Task: estimate the HSE06 result for triclinic europium rhodium fluoride (EuRhF6) (P-1, No. 2).
Answer: calculated band gap 2.28 eV

Q: What does HSE06 give for CaCu3Ru4O12 (Im-3)?
A: The calculated band gap is 0.37 eV.

Task: estimate the HSE06 result for monoclinic barium nickel iridium oxide (Ba2NiIr3O12) (C2/m, No. 12).
Answer: calculated band gap 0.00 eV

Task: estimate the r2SCAN result for rhombohedral yttrium magnesium selenide (YMgSe2) (R3m, No. 160).
Answer: calculated band gap 0.00 eV

Q: What does HSE06 give for monoclinic lithium thulium scandium selenide (Li3Tm2ScSe6) (C2/m, No. 12) (remark: 4f levels left out)?
A: The calculated band gap is 2.33 eV.

Task: estimate the HSE06 result for tetragonal ordered AlP0.25As0.5Sb0.25 (P-4m2, No. 115).
Answer: calculated band gap 1.67 eV

Q: What does HSE06 give for CsTb2Ag3Se5 (Cmcm) (remark: 4f levels left out)?
A: The calculated band gap is 2.06 eV.

Q: What does optB86b-vdW give for Lu2Zr2O7 (C2/m)?
A: The calculated band gap is 4.14 eV.

Task: estimate the HSE06 result for monoclinic Sc2BrCl2 (C2/m, No. 12).
Answer: calculated band gap 1.13 eV

Task: estimate the r2SCAN result for orthorhombic Sr-Zn compound SrZn2 (Imma, No. 74).
Answer: calculated band gap 0.00 eV

Q: What does r²SCAN-L give for orthorhombic molybdenum tin sulfide (MoSnS4) (Pmmn, No. 59)?
A: The calculated band gap is 0.00 eV.

Q: What does r2SCAN give for hexagonal La-Cu-Au compound LaCu3Au2 (P6/mmm, No. 191)?
A: The calculated band gap is 0.00 eV.

Q: What does r²SCAN+SOC give for the (10-10) surface of trigonal potassium niobium chloride (K2NbCl6) (P-3m1, No. 164) (film thickness 11.9 Å)?
A: The calculated band gap is 0.00 eV.

Q: What does r²SCAN+rVV10 give for tetragonal lithium scandium antimonide (LiScSb) (P4/nmm, No. 129)?
A: The calculated band gap is 0.00 eV.

Q: What does GW (G0W0 from r²SCAN) give for trigonal gallium aluminum oxide (Ga4Al2O9) (P-3c1, No. 165)?
A: The calculated band gap is 6.43 eV.

Task: estimate the HSE06 result for hexagonal ordered BaCuAs0.5P0.5 (P-6m2, No. 187).
Answer: calculated band gap 0.00 eV